Simulation summary

Q: What does r²SCAN give for rhombohedral Li8TaNb7O24 (R3)?
A: The unit cell volume (hexagonal axes, 120 atoms) is 1268 Å³.

Task: estimate the PET-MAD-S 1.6 (machine-learned potential) result for tetragonal TiTa2W3 (P4/mmm).
Answer: unit cell volume (Z = 1) 99.71 Å³

Task: estimate the r²SCAN result for monoclinic Sc4FeTe (C2/c).
Answer: unit cell volume 532.2 Å³ and number of formula units Z 4

Task: estimate the r²SCAN result for trigonal TiMo3Ga2C2 (P3m1).
Answer: unit cell volume 105.8 Å³, number of formula units Z 1 and volume per atom 13.23 Å³

Task: estimate the r2SCAN+rVV10 result for monoclinic InSi2P (P2_1).
Answer: unit cell volume (16 atoms) 358.7 Å³

Task: estimate the r²SCAN result for tetragonal MoRh6Sn (P4/mmm).
Answer: unit cell volume 116.4 Å³ and number of formula units Z 1

Task: estimate the GGA-PBE result for orthorhombic MgCdSn2O4 (Amm2).
Answer: unit cell volume 251.1 Å³, number of atoms in the cell 16 and volume per atom 15.69 Å³

Task: estimate the GGA-PBEsol result for rhombohedral cadmium cyanamide (R-3m).
Answer: unit cell volume (hexagonal axes, 12 atoms) 156.2 Å³ and volume per atom 13.02 Å³

Q: What does GFN1-xTB (tight binding) give for skippenite (Bi2Se2Te) (R-3m)?
A: The unit cell volume (hexagonal axes) is 409.5 Å³ and the number of atoms in the cell is 15.

Q: What does SevenNet-l3i5 (machine-learned potential) give for orthorhombic BaCa3Ge2 (Pmc2_1)?
A: The unit cell volume is 375.6 Å³ and the number of atoms in the cell is 12.

Q: What does HSE give for rhombohedral rubidium hexafluoroiridate(V) (R-3m)?
A: The unit cell volume (hexagonal axes) is 421.5 Å³ and the number of atoms in the cell is 24.

Q: What does revPBE give for orthorhombic KAlSTe (Pmm2)?
A: The unit cell volume (Z = 1) is 134.6 Å³.